DFT results

tetragonal MnO24Pb8Ti7 (space group P4mm, No. 99) (carriers: holes) was studied in HSE06 with spin-orbit coupling where it matters, averaged at 300 K (remark: without spin-orbit coupling), where its average effective mass of holes with the HSE06 hybrid functional equals 0.53 m₀.
hexagonal B2Rh6Sn5 (space group P-62m, No. 189) was studied in HSE06 + spin-orbit coupling, where its undoped electrical conductivity over relaxation time at room temperature equals 260 ×10¹⁸ per Ω m s, its undoped electrical conductivity over relaxation time at 600 K equals 270 ×10¹⁸ per Ω m s and its undoped electrical conductivity over relaxation time at 900 K equals 270 ×10¹⁸ per Ω m s.
monoclinic Ag2Ga2Mg5 (space group C2/m, No. 12) was studied in r²SCAN (remark: metallic, and in good metals electrons carry most of the heat), where its B/G ratio equals 2.12, its v_l equals 4.45 km s⁻¹, its transverse sound velocity equals 2.39 km s⁻¹, its v_m equals 2.67 km s⁻¹, its Debye temperature θ_D equals 296 K and its lower limit of lattice thermal conductivity equals 0.71 W m⁻¹ K⁻¹.
Within r²SCAN + spin-orbit coupling, C11H12N2O2 (space group P21) is found to have a valence-band spin splitting of 0.00 meV and a conduction-band spin splitting Δ_c of 0.00 meV.